First-principles data

1. Co3Si4 [Pnma]: DFT-r2SCAN imaginary part of the interband dielectric function at 3 eV 14, imaginary part of the interband dielectric function at 5 eV 15
2. La3BO3N2 [Pnma], holes: r²SCAN + SOC Seebeck coefficient α for a doping density of 1e+18/cm³ at 900 K 716 μV/K, Seebeck coefficient α for a doping density of 1e+19/cm³ at 900 K 519 μV/K, Seebeck coefficient α for a doping density of 1e+20/cm³ at 900 K 323 μV/K, Seebeck coefficient α for a doping density of 1e+21/cm³ at 900 K 140 μV/K
3. Rb2Si4O9 [P63/m]: DFT-r2SCAN formation energy per atom -2.85 eV atom⁻¹ [expt.: Rb2Si4O9 (phase not stated): formation enthalpy -980.8 kcal/mol (single crystal, 298 K)]
4. Rb2CeSc2S6 [C2/m, No. 12]: r²SCAN+rVV10 shifted to the HSE06 gap refractive index at 589 nm normal to the ab plane 2.18, refractive index at 589 nm for light polarized along a 2.50, RI at 589 nm (along b) 2.50